First-principles data

[HSE12s] cubic Co3VS4 (P-43m, cubic), fixed VCo3Se4 cell: calculated band gap = 0.00 eV
[HSE06] orthorhombic GdAsS (Pnma, orthorhombic): calculated band gap = 0.00 eV
[HSE06] monoclinic U3K2N6 (C2/m, monoclinic): calculated band gap = 2.59 eV
[r2SCAN] hexagonal Ir3PaB2 (P6/mmm, hexagonal): calculated band gap = 0.00 eV
[HISS] Rh10SnPb (C2/m): calculated band gap = 0.00 eV
[HSE06] LiFeGeO4 (Imma): calculated band gap = 2.60 eV
[HSE06] hexagonal RbBaCO3F (P-6m2, hexagonal): calculated band gap = 5.72 eV
[r2SCAN] Sr2InAlS5 (Cmc21): calculated band gap = 2.48 eV